Sr2Ca6Pt (Fm-3m)
functional: r2SCAN meta-GGA
energy above hull (E_hull): 11 meV atom⁻¹
cohesion energy: 2.70 eV atom⁻¹
density of states at the Fermi level: 0.57 per eV per atom
bare Sommerfeld coefficient: 12.15 mJ/(mol K²)
theoretical density: 2.70 g/cc
spin-orbit-corrected formation energy per atom: -0.269 eV atom⁻¹

La4Se3 (#166)
functional: r2SCAN+rVV10
energy above hull (E_hull): 74 meV atom⁻¹
cohesion energy: 5.45 eV atom⁻¹
density of states at the Fermi level: 0.53 per eV per atom
bare Sommerfeld coefficient: 8.68 mJ/(mol K²)
theoretical density: 6.07 g/cc

Sc4AuIn3 (P4/mmm)
functional: r2SCAN meta-GGA
energy above hull (E_hull): 27 meV atom⁻¹
cohesion energy: 3.95 eV atom⁻¹
density of states at the Fermi level: 0.65 per eV per atom
bare Sommerfeld coefficient: 12.32 mJ/(mol K²)
theoretical density: 6.91 g/cc
spin-orbit-corrected formation energy per atom: -0.624 eV atom⁻¹

Ni3Pt4Zn2 (C2/m)
functional: r2SCAN meta-GGA
energy above hull (E_hull): 46 meV atom⁻¹
cohesion energy: 4.70 eV atom⁻¹
density of states at the Fermi level: 0.55 per eV per atom
bare Sommerfeld coefficient: 11.61 mJ/(mol K²)
theoretical density: 15.02 g/cc
spin-orbit-corrected formation energy per atom: -0.283 eV atom⁻¹

Ti4NbFe5 (P4/mmm)
functional: r2SCAN meta-GGA
energy above hull (E_hull): 50 meV atom⁻¹
cohesion energy: 5.00 eV atom⁻¹
density of states at the Fermi level: 0.40 per eV per atom
bare Sommerfeld coefficient: 9.3 mJ/(mol K²)
theoretical density: 7.14 g/cc

TmCu2Si2 (#139)
functional: r2SCAN meta-GGA
energy above hull (E_hull): 0.0 meV atom⁻¹
density of states at the Fermi level: 0.21 per eV per atom
bare Sommerfeld coefficient: 2.45 mJ/(mol K²)
theoretical density: 7.70 g/cc

amorphous Ge14S67Se19
functional: r2SCAN+rVV10
remark: a learned potential made the glass
phonon contribution to the entropy at 300 K: 4.11 k_B per atom
zero-point energy: 39.4 meV atom⁻¹

VP4(0 0 1) (#15), 8.1-Å-thick slab
functional: PBEsol+DMFT
Sommerfeld constant: 15.135 mJ/(mol K²)

Pt5InP (#123)
functional: r2SCAN meta-GGA
energy above hull (E_hull): 0.0 meV atom⁻¹
cohesion energy: 5.39 eV atom⁻¹
density of states at the Fermi level: 0.18 per eV per atom
bare Sommerfeld coefficient: 2.94 mJ/(mol K²)
theoretical density: 16.88 g/cc
spin-orbit-corrected formation energy per atom: -0.466 eV atom⁻¹

CoNi3Te8 (#148)
functional: PBEsol+DMFT
Sommerfeld constant: 24.66 mJ/(mol K²)

ZrTaMoSi6 (#3)
functional: PBEsol+DMFT
Sommerfeld constant: 7.209 mJ/(mol K²)

hexagonal NiTe
functional: PET-OMAD-S (machine-learned potential)
lowest optical phonon frequency at Γ (imaginary shown as negative): 108.0 1/cm
average linear thermal expansion coefficient at 300 K: 15.45 ×10⁻⁶ K⁻¹
linear thermal expansivity normal to the c-axis at 300 K: 11.22 ×10⁻⁶ K⁻¹
c-axis coefficient of thermal expansion (CTE) at 300 K: 23.93 ×10⁻⁶ K⁻¹
Grüneisen coefficient at a temperature of 300 K: 2.226
constant-pressure heat capacity at 300 K: 49.76 J/(mol K)
measured: linear thermal expansion coefficient = 15 10⁻⁶/K (300 K), heat capacity = 52.6 J/(mol K) (298 K)

AuAs3 (#25)
functional: r2SCAN meta-GGA
energy above hull (E_hull): 120 meV atom⁻¹
cohesion energy: 2.92 eV atom⁻¹
density of states at the Fermi level: 0.31 per eV per atom
bare Sommerfeld coefficient: 2.96 mJ/(mol K²)
theoretical density: 8.76 g/cc
spin-orbit-corrected formation energy per atom: 0.087 eV atom⁻¹

InHf3F15 (#167)
functional: r2SCAN meta-GGA
vibrational entropy at 50 K: 30 J/(mol K)
vibrational entropy at 100 K: 110 J/(mol K)
vibrational entropy at 200 K: 285 J/(mol K)
vibrational entropy at 298 K: 431 J/(mol K)
vibrational entropy at 600 K: 730 J/(mol K)
vibrational entropy at 1000 K: 963 J/(mol K)

YMgAu2Ga2 (P-3m1)
functional: r2SCAN meta-GGA
energy above hull (E_hull): 7 meV atom⁻¹
cohesion energy: 3.74 eV atom⁻¹
density of states at the Fermi level: 0.44 per eV per atom
bare Sommerfeld coefficient: 6.24 mJ/(mol K²)
theoretical density: 9.30 g/cc
spin-orbit-corrected formation energy per atom: -0.706 eV atom⁻¹

Os3Pd4 (#12), in the unit cell of Fe3Pd4
functional: PBEsol+DMFT
Sommerfeld constant: 16.639 mJ/(mol K²)